{"compound": "La2Pd2S5", "space_group": "Cmcm", "method": "r²SCAN+rVV10", "conventional cell volume [Å³]": 1599, "number of formula units Z": 8, "volume per atom [Å³]": 22.21}